DFT results

Calculations on Te vacancy in MgHg3Te4 (P-43m) with r²SCAN+rVV10 with HSE06 band edges (remark: further charges may be stable) yield a (2+/0) CTL above the VBM of 0.39 eV and a (2+/0) CTL below the CBM of 0.38 eV.

Calculations on a Cl atom occupying an O lattice site in KTaP4O13 (P212121, #19) (position 4a, x/a = 0.1, y/b = 0.4, z/c = 0.92) with r²SCAN with HSE06 band edges (remark: further charges may be stable) yield a (+/0) CTL above the VBM of 3.90 eV and a (+/0) CTL below the CBM of 1.53 eV.

Calculations on a defect pair of a Sn atom occupying a Zn lattice site and an In atom occupying a Zn lattice site in wurtzite ZnO with PBE0 yield a (3+/2+) CTL above the VBM of 2.32 eV and a (2+/+) CTL above the VBM of 2.34 eV.

Calculations on a Sb atom occupying a Ge lattice site in CuDy3GeSe7 (P63, #173) with r²SCAN with HSE06 band edges (remark: 4f levels left out) yield a (+/0) CTL above the VBM of 1.14 eV, a (+/0) CTL below the CBM of 0.89 eV, a (0/−) CTL above the VBM of 1.34 eV and a (0/−) CTL below the CBM of 0.69 eV.